1. monoclinic Ru4CuPtAl6 in C2/m, No. 12: SCAN electronic DOS in a window of about ±0.4 eV centered on the Fermi energy 0.187 states/eV per atom
2. trigonal Ti2CuAl3 in P3m1, No. 156, Al_Ti[0] (next to 3 Al, 3 Cu and 6 Ti), periodic cell with 24 atoms: LDA electronic DOS in a window of about ±0.4 eV centered on the Fermi energy 0.702 states/eV per atom
3. Nb3In in P4/mmm: SOGGA electronic DOS in a window of about ±0.4 eV centered on the Fermi energy 0.670 states/eV per atom
4. trigonal Ti5Ge3 in P-31m, No. 162, Sb_Ge, sublattice concentration 1/18: HSE06 electronic DOS in a window of about ±0.4 eV centered on the Fermi energy 0.441 states/eV per atom
5. cubic Co4MnFe3 in Im-3m, No. 229: r2SCAN+rVV10 electronic DOS in a window of about ±0.4 eV centered on the Fermi energy 0.230 states/eV per atom, electron spin polarization in an energy window around E_F 27.03 %, max. atomic spin moment m_s 3.344 Bohr magnetons
6. tetragonal Hf5Al11 in P4mm, No. 99, H_i[0], periodic cell with 32 atoms: HSE06 electronic DOS in a window of about ±0.4 eV centered on the Fermi energy 0.271 states/eV per atom
7. orthorhombic PdCo2PtGe2 in Amm2, No. 38: optB86b-vdW electronic DOS in a window of about ±0.4 eV centered on the Fermi energy 0.755 states/eV per atom, max. atomic spin moment m_s 1.162 Bohr magnetons
8. CuAl2-type FeSn2, Nb_Fe, 12.5% Nb doping: PBEsol (remark: not the ground state) electronic DOS in a window of about ±0.4 eV centered on the Fermi energy 0.650 states/eV per atom, electron spin polarization in an energy window around E_F -26.85 %, net μ_spin per cell 9.49 Bohr magnetons, max. atomic spin moment m_s 1.777 Bohr magnetons